Calculated properties

P$_{2}$S$_{3}$ [Pmn2$_{1}$, #31] was studied in r2SCAN+rVV10, where its shear modulus equals 8.3 GPa, its Young's modulus of elasticity equals 21.7 GPa, its Poisson's ratio σ equals 0.30, its ρ equals 2.12 g/cc, its hydrostatic bulk modulus equals 13.7 GPa and its Ranganathan–Ostoja-Starzewski anisotropy index equals 24. Within r2SCAN+U, MgCr3O(PO4)3 [P21/m] is found to have a logarithmic derivative of the magnetic moment with respect to volume of 0.05 and a hydrostatic bulk modulus of 73.9 GPa. Within r2SCAN+rVV10, ordered W$_{0.25}$Mo$_{0.75}$Se$_{2}$ [P$\bar{6}$m2, #187] is found to have an ab-plane effective electron mass of 0.64 m_0 and a c-axis electron effective mass of 0.91 m_0. Within r2SCAN meta-GGA, BaMg$_{5}$ [P6/mmm, #191] is found to have a principal component of the electric field gradient at the barium site of -1.48 ×10²¹ V/m², a (V$_{xx}$ − V$_{yy}$)/V$_{zz}$ at the Ba site of 0.00, an absolute value of the nuclear quadrupole coupling constant of barium of 8.46 MHz and a highest Ba NQR frequency of 4.23 MHz. Ag$_{2}$CuAsS$_{4}$ [I$\bar{4}$, #82] was studied in r2SCAN meta-GGA, where its static dielectric constant κ equals 12.5. ScInS$_{3}$ [Cmc2$_{1}$, #36] (at 300 K) was studied in r2SCAN+rVV10, where its κ$_{ph}$ equals 5.1 W/mK, its phonon thermal conductivity of the isotopically pure crystal equals 5.1 W/mK, its phonon thermal conductivity κ$_{ph}$ in grains of size 100 nm equals 3.0 W/mK, its thermal diffusivity α (lattice only) equals 3.2 mm²/s, its isochoric heat capacity per unit volume equals 1.61 MJ/(m³ K) and its heat-capacity-weighted anharmonic phonon linewidth as a percentage of frequency equals 1.8. Within r2SCAN meta-GGA, BaAuSn2 [Cmcm] is found to have a reflectance at 450 nm of 49 %, a reflectance at 550 nm of 48 %, a reflectance at 633 nm of 47 % and a reflectance at 650 nm of 47 %. Within r2SCAN+rVV10 with HSE06 band edges, Ag vacancy in Ag2Ga2Te3Se [C2] (in the growth that favours it most) is found to have a midgap formation energy of 0.02 eV.